First-principles data

Task: estimate the PBE+U result for FeVF8 in P21.
Answer: conventional cell volume (Z = 2) 315.0 Å³

Task: estimate the PET-OMAD-S+D3(BJ) (machine-learned potential) result for CaSbSe$_3$ in #148.
Answer: unit cell volume (hexagonal axes) 801.3 Å³ and number of formula units Z 6

Task: estimate the r2SCAN meta-GGA result for Ag$_2$ZnO$_2$ in #72.
Answer: volume of the unit cell 351.0 Å³, number of atoms in the cell 20 and volume per atom 17.55 Å³

Q: What does r2SCAN meta-GGA give for Li$_2$BaTe$_2$ in #62?
A: The volume of the unit cell (Z = 4) is 589.0 Å³.